Computed values

Calculations on mobile holes (h⁺) in Al₂GeO₄F₂ (Pnma) with r2SCAN + spin-orbit coupling yield a maximum PF/τ at 300 K of 7.4 ×10¹⁰ W/(m K² s), a maximum PF/τ at 600 K of 16 ×10¹⁰ W/(m K² s) and a maximum PF/τ at 900 K of 20 ×10¹⁰ W/(m K² s).
Calculations on lanthanum disilicate (P2₁/c) with DFT (r2SCAN) yield a static εr of 11.3.
Calculations on lithium tetraiodoaluminate (I-4) with SG4 (remark: doubtful: it relaxed to a cell whose proportions differ from the given one's by over 8%; without LO-TO splitting) yield a highest Γ-point phonon frequency of 338 1/cm.
Calculations on Ti₁₇La₁₂.₄Hf₆O₆₄.₆ glass with r2SCAN+rVV10 (remark: a learned potential made the glass) yield a density ρ of 5.868 g/cc, a modulus of elasticity of 106.157 GPa, an average cation CN of 6.431, an average bond distance of 2.213 angstrom and a formation energy per atom (E_form) of -3.587 eV/atom.
With DFT (r2SCAN), we obtain for Ir₂Co₈Fe (C2/m) a DOS(EF) of 0.75 per eV per atom.
With DD-r2SCANH, we obtain for strontium hexafluorozirconate (P312) a calculated Eg (direct) of 13.49 eV.
With DFT (r2SCAN), we obtain for In₂AgY₂ (C2/m) an ε2^inter(0.5 eV) of 57, an ε2^inter(0.75 eV) of 45, an ε2^inter(1 eV) of 38, an ε2^inter(1.25 eV) of 26, an ε2^inter(1.5 eV) of 17 and an ε2^inter(2 eV) of 10.
With r2SCAN+rVV10, we obtain for GaCoMoC (P-6m2) an average volume per atom of 11.7 A^3/atom.
Calculations on Bi_Sn in kesterite CZTS (substitution level 1/5) with DFT (r2SCAN) yield a lattice parameter a of 5.435 angstrom, a c of 10.88 angstrom, a ⟨d⟩ from the doped site to its 4 NNs of 2.647 angstrom and a relative change in volume per atom of 1.313 %.
With hybrid DFT (HSE06), we obtain for PuNi₂Rb₂S₄ (C2/m) a calculated energy band gap of 0.00 eV.
Calculations on In₂CoSc₃ (P4/mmm) (+2.4% biaxial strain parallel to (110)) with hybrid DFT (HSE06) yield an average volume per atom of 21.1 A^3/atom.
With DFT (r2SCAN), we obtain for W₆VNb (P4/mmm) an EFG Vzz (Nb) of 0.82 ×10²¹ V/m², a Nb-site field-gradient asymmetry parameter of 0.00, an absolute value of the nuclear quadrupole coupling constant of niobium of 6.31 MHz, a highest Nb NQR frequency of 1.05 MHz, an EFG Vzz (V) of -0.39 ×10²¹ V/m² and a V-site field-gradient asymmetry parameter of 0.00.
Calculations on ZnSn(BO3)2 (R-3) (at 600 K) with DFT (r2SCAN) yield a frequency at 50% cumulative lattice thermal conductivity of 93 1/cm and a frequency at 90% cumulative lattice thermal conductivity of 288 1/cm.
Calculations on Sn₂Ni₄Sm (I4/mcm) with DFT (r2SCAN) yield a DOS(EF) of 0.58 per eV per atom.
Calculations on InRuSc₃ (Fmmm) with DFT (r2SCAN) yield a DOS(EF) of 0.56 per eV per atom.
Calculations on In3AlP3As (Pmm2) with DFT (r2SCAN) yield a ΔHf of -0.44 eV/atom.